Computed values

monoclinic FrCr3S5 in C2/m, no. 12
functional: r2SCAN shifted to the HSE06 gap
refractive index n (λ → ∞): 2.79
high-frequency dielectric constant: 7.79
optical constant n at 589 nm: 3.33
long-wavelength birefringence: 0.174
optical anisotropy Δn (589 nm): 0.320
direct absorption onset at α = 1 μm⁻¹: 2.19 eV

hexagonal Sc3Ru3Ge2As in P-62m, no. 189, 99Ru Mössbauer effect
functional: DFT-r2SCAN
isomer shift at Ru nuclei with respect to a metallic Ru absorber: -0.44 mm/s
eQV_zz(Ru): 0.64 mm/s
ruthenium electric field gradient (V_zz): 8.23 ×10²¹ V/m²
η_Q(Ru): 0.57

1T-HfS2 in P-3m1
functional: DFT (LDA)
remark: doubtful: it includes the strain energy of another functional's geometry
formation energy from the elements: -1.70 eV/atom

tetragonal Zr2CuSn in P4/mmm, no. 123, in the unit cell of Ti2CuSn
functional: DFT-PBEsol
out-of-plane (c-axis) ρλ product: 11.47 10⁻¹⁶ Ω m²

trigonal Y2O2(CN2) in P-3m1, no. 164
functional: r2SCAN+rVV10
density: 4.30 g/cm3
energy above the convex hull of competing phases: -65 meV atom⁻¹
cohesive energy of the solid: 6.97 eV/atom

orthorhombic ordered Ga0.2Al0.8Sb in Imm2, no. 44, positive charge carriers (holes)
functional: HSE06+SOC
peak relaxation-time-normalized power factor at room temperature: 5.2 ×10¹⁰ W/(m K² s)
peak relaxation-time-normalized power factor at 600 K: 16 ×10¹⁰ W/(m K² s)

monoclinic Rb2Bi2S3F2 in C2/m, no. 12
functional: r2SCAN+rVV10
rubidium electric field gradient (V_zz): -3.43 ×10²¹ V/m²
η_Q(Rb): 0.12
magnitude of C_Q(Rb): 11.1 MHz
highest nuclear quadrupole resonance frequency of rubidium: 5.55 MHz
bismuth electric field gradient (V_zz): 28.2 ×10²¹ V/m²
η_Q(Bi): 0.00

Na3PuTi2Te6 in C2/m
functional: r2SCAN+rVV10
barycentre of the filled part of the Te 5s band referenced to the Fermi energy: -11.07 eV
number of electrons in occupied 5p states per Te atom: 4.7
barycentre of the filled part of the Te 5p band referenced to the Fermi energy: -2.67 eV

orthorhombic Zr4CoC2 in Cmcm, no. 63
functional: DFT-r2SCAN
elastic constant C44: 89.6 GPa
elastic constant C55: 92.1 GPa
elastic constant C66: 117 GPa

monoclinic BaYF5 in C2/c, no. 15
functional: DFT-r2SCAN
electron effective mass m*: 0.64 mₑ

Zr2W3B3 in P4/mbm
functional: DFT-r2SCAN
net spin moment: 0.00 Bohr magnetons per atom

triclinic ZnPbSn2P3Sb in P1, no. 1, (100) biaxial strain, ε_∥ = +1%, ε_⊥ = 0
functional: DFT-PBEsol
remark: without LO-TO splitting
highest Γ-point phonon frequency: 322 cm-1

orthorhombic Sr2Cu2O5 in Pbam, no. 55, -1% uniaxial strain parallel to [001]
functional: r2SCAN+D3(BJ)
atomic volume: 12.1 Å3/atom

YAg in Pnma
functional: DFT-r2SCAN
worst-axis resistivity scaling figure of merit ρ_0 × λ: 30.4 ×10⁻¹⁶ Ω m²

Cu on β-Ga2O3(001)
functional: r2SCAN with HSE06 band edges
remark: this method failed its lab check
Schottky barrier Φ_n: 1.39 eV
Schottky barrier Φ_p: 2.80 eV
experimental value: Cu on Ga2O3 (β): Schottky barrier for electrons 0.98 eV (6e+16 carriers per cm³, n-type, plain Schottky diode, ideality factor 1.05, I-V)

triclinic Sr2AtO6H in P1, no. 1
functional: DFT-r2SCAN
average atomic basin volume of strontium from Bader analysis: 17.3 Å³
average atomic basin volume of astatine from Bader analysis: 11.4 Å³
average atomic basin volume of oxygen from Bader analysis: 15.8 Å³
average atomic basin volume of hydrogen from Bader analysis: 1.9 Å³

CsAlF4·2H2O in C2/c, at 300 K
functional: DFT-r2SCAN
median MFP of heat-carrying phonons: 2.8 nm
median heat-carrier speed: 1.7 km s⁻¹

rhombohedral SnAs3 in R-3m, no. 166
functional: DFT-r2SCAN
D(E_F): 0.22 per eV per atom

tetragonal SrTiN2(001) covered by tetragonal CdZnTe2(001) [zincblende (100)]
functional: r2SCAN+rVV10 with HSE06 band edges
VBO (CdZnTe2 − SrTiN2): 0.30 eV
CBO (CdZnTe2 − SrTiN2): -0.09 eV

monoclinic C8H9NO6 in Pc, no. 7
functional: r2SCAN+rVV10
electron effective mass m*: 2.80 mₑ

monoclinic CsLi2ICl2 in P21/m, no. 11
functional: r2SCAN+rVV10 shifted to the HSE06 gap
refractive index n (λ → ∞): 1.69
high-frequency dielectric constant: 2.84
optical constant n at 589 nm: 1.71
long-wavelength birefringence: 0.005
optical anisotropy Δn (589 nm): 0.005
Abbe number V_d: 38

Nb3CoAl2C in Fd-3m
functional: DFT-r2SCAN
D(E_F): 0.50 per eV per atom

tetragonal BaYCo2O5 in P4/mmm, no. 123, non-spin-polarized
functional: DFT-r2SCAN
density of states N(E) averaged over approximately E_F ± 0.2 eV: 0.634 states/eV per atom
energy relative to the ferromagnetically initialized state: 280.1 meV per Co atom

monoclinic BaSnGeO5 in C2/c, no. 15, negative charge carriers (e⁻)
functional: HSE06+SOC
Seebeck coefficient α for a doping density of 1e+18/cm³ at 600 K: -447 μV K⁻¹
Seebeck coefficient α for a doping density of 1e+19/cm³ at 600 K: -254 μV K⁻¹
Seebeck coefficient α for a doping density of 1e+20/cm³ at 600 K: -93 μV K⁻¹

Sr4SnSe5 in I4
functional: r2SCAN+rVV10
heat capacity per unit mass at constant volume and 298 K: 0.281 J/(g K)

cubic LaYAgAl in F-43m, no. 216
functional: N12
density of states N(E) averaged over approximately E_F ± 0.4 eV: 0.873 states/eV per atom

tetragonal BaAl2Te4(100) covered by tetragonal BPO4(100)
functional: r2SCAN+rVV10 with HSE06 band edges
VBO (BPO4 − BaAl2Te4): -6.53 eV
CBO (BPO4 − BaAl2Te4): 1.09 eV

Sr3MoO6 in P21/c, Pm on Sr's site, site 2a at 0 0 0, in the growth that favours it most
functional: r2SCAN with HSE06 band edges
remark: further charges may be stable
formation energy at the VBM for charge state +1: -3.14 eV
formation energy at the VBM for charge state 0: -0.10 eV

rhombohedral BaCo(SeO4)2 in R-3, no. 148
functional: r2SCAN+U
Pugh ratio (K/G): 1.74
longitudinal sound velocity: 4.44 km s⁻¹
transverse elastic wave velocity v_t: 2.54 km s⁻¹
v_m: 2.82 km s⁻¹
Debye characteristic temperature: 350 K
minimum lattice contribution to the thermal conductivity: 0.92 W m⁻¹ K⁻¹

K2SrPbO4 in P2/m
functional: DFT-r2SCAN
strontium electric field gradient (V_zz): 10.3 ×10²¹ V/m²
η_Q(Sr): 0.88
magnitude of C_Q(Sr): 75.7 MHz
highest nuclear quadrupole resonance frequency of strontium: 11.8 MHz
lead electric field gradient (V_zz): -30.6 ×10²¹ V/m²
η_Q(Pb): 0.51

monoclinic La2Si2O7 in P21/c, no. 14
functional: DFT-r2SCAN
lanthanum electric field gradient (V_zz): 19.9 ×10²¹ V/m²
η_Q(La): 0.39
magnitude of C_Q(La): 99.1 MHz
highest nuclear quadrupole resonance frequency of lanthanum: 20.9 MHz
silicon electric field gradient (V_zz): 2.22 ×10²¹ V/m²
η_Q(Si): 0.49

tetragonal CeNbO4 in I41/a, no. 88
functional: DFT-HSE06
maximum atom-resolved spin moment: 0.972 μB